{"formula": "ScTiPd4", "sg": "Cmcm, No. 63", "xc": "r²SCAN", "real part of the dielectric function at 633 nm": 6.3, "Im(ε) at 633 nm": 24}
{"formula": "Ni8Si2P", "sg": "C2/m, No. 12", "xc": "r²SCAN", "real part of the dielectric function at 633 nm": -0.53, "Im(ε) at 633 nm": 19}
{"formula": "CaRhAl", "sg": "Pbcm", "xc": "r²SCAN", "real part of the dielectric function at 633 nm": -4.0, "Im(ε) at 633 nm": 15}
{"formula": "Y12Pd6In", "sg": "Im-3, No. 204", "xc": "r²SCAN", "real part of the dielectric function at 633 nm": -3.3, "Im(ε) at 633 nm": 19}
{"formula": "SrPtAu2In", "sg": "Imm2, No. 44", "xc": "r²SCAN", "real part of the dielectric function at 633 nm": -6.6, "Im(ε) at 633 nm": 12}
{"formula": "V5TcSi2", "sg": "P-4m2, No. 115", "xc": "r²SCAN", "real part of the dielectric function at 633 nm": 5.2, "Im(ε) at 633 nm": 33}
{"formula": "La2Ge2Se", "sg": "R-3m, No. 166", "xc": "r²SCAN+rVV10", "real part of the dielectric function at 633 nm": -7.6, "Im(ε) at 633 nm": 14}
{"formula": "Pd6GaSn2", "sg": "P-62m, No. 189", "xc": "r²SCAN", "real part of the dielectric function at 633 nm": 7.0, "Im(ε) at 633 nm": 22}